| Compound | Space group | Method | γ [mJ/(mol K²)] |
|---|---|---|---|
| AuSb3 | R-3m | PBEsol with the coupling to phonons | 8.50 |
| ZrCd2Pb | P4/mmm, tetragonal | PBEsol with the coupling to phonons | 6.07 |